formula & space group & method & elastic stiffness constant C11 [GPa] & elastic stiffness constant C12 [GPa] & elastic stiffness constant C13 [GPa] & elastic stiffness constant C33 [GPa] & elastic stiffness constant C44 [GPa] & elastic stiffness constant C66 [GPa] \\
\hline
ScTiAs & P4/nmm & DFT (r2SCAN) & 172 & 97.0 & 67.4 & 229 & 74.0 & 102 \\